Computed values

Q: What does r2SCAN give for YSc4N5 (R-3m, No. 166)?
A: The ΔH_f is -2.1 eV/atom.

Task: estimate the r2SCAN result for Al4PAs2Sb (I-42m, No. 121).
Answer: ΔH_f -0.5 eV/atom

Q: What does SevenNet-l3i5 (machine-learned potential) give for Mo3PdSe8 (R-3)?
A: The ΔH_f is -0.3 eV/atom.

Q: What does r2SCAN+rVV10 give for Sr5AuBi3 (P63/mcm, No. 193)?
A: The ΔH_f is -1.1 eV/atom.

Task: estimate the r2SCAN result for NaSr15Ir8Ta8O48 (I-4, No. 82).
Answer: ΔH_f -2.6 eV/atom

Task: estimate the MACE-MPA-0 (machine-learned potential) result for Y4ScCu5 (P4/mmm, No. 123).
Answer: ΔH_f -0.2 eV/atom

Q: What does PBEsol give for Zr4NiCu (P4/mmm, No. 123)?
A: The ΔH_f is -0.2 eV/atom.

Q: What does r2SCAN give for Ti16Ta16CuC15N16 (R3m) (no spin)?
A: The ΔH_f is -1.2 eV/atom.

Task: estimate the r2SCAN result for SmIr2P2 (P4/nmm, No. 129).
Answer: ΔH_f -1.1 eV/atom

Task: estimate the LDA result for CsLuTeSe (R3m, No. 160) (remark: doubtful: it includes the strain energy of another functional's geometry).
Answer: ΔH_f -1.5 eV/atom

Task: estimate the mBEEF result for Lu2AgC (R-3m, No. 166).
Answer: ΔH_f -0.4 eV/atom

Task: estimate the r2SCAN result for Ca3Mg2Zn9 (Immm, No. 71).
Answer: ΔH_f -0.3 eV/atom

Q: What does PET-MAD-S 1.6 (machine-learned potential) give for Sc4IrCu3 (I4/mmm, No. 139) (I4/mmm-ordered, unlike-pair fraction 50%)?
A: The ΔH_f is -0.5 eV/atom.

Q: What does r2SCAN give for CrCoAs2 (P-3m1, No. 164)?
A: The ΔH_f is -0.3 eV/atom.

Task: estimate the vdW-DF2 result for SiO2 (I41/amd).
Answer: ΔH_f -2.6 eV/atom
In experiments on SiO2 (α-quartz, P3121), the formation enthalpy is -3.145 eV/atom (single crystal, 298 K).

Q: What does r2SCAN give for Hf3Zr3P2As2 (Cm, No. 8)?
A: The ΔH_f is -1.0 eV/atom.

Task: estimate the LDA result for La2ZnGa2 (C2/m, No. 12) (remark: doubtful: it includes the strain energy of another functional's geometry).
Answer: ΔH_f -0.5 eV/atom

Q: What does r2SCAN+rVV10 give for C26H36N4O8Zn (P-1, No. 2)?
A: The ΔH_f is -0.3 eV/atom.

Task: estimate the vdW-DF-cx result for rock-salt ZrC (Fm-3m).
Answer: ΔH_f -1.0 eV/atom
Measurements on it find a formation enthalpy of -196.65 kJ/mol, or -1.0191 eV/atom (298 K).

Q: What does r2SCAN give for TiNb2Ga4 (I4/mmm, No. 139)?
A: The ΔH_f is -0.4 eV/atom.

Task: estimate the BEEF-vdW result for MnGeAs2 (I-42d).
Answer: ΔH_f -0.1 eV/atom

Q: What does BEEF-vdW give for V3PtN (C2/m) (remark: doubtful: it includes the strain energy of another functional's geometry)?
A: The ΔH_f is -0.7 eV/atom.

Q: What does r2SCAN+rVV10 give for GdI4 (C2/m, No. 12)?
A: The ΔH_f is -1.2 eV/atom.

Task: estimate the r2SCAN result for Mn4ScN5 (Immm, No. 71).
Answer: ΔH_f -0.9 eV/atom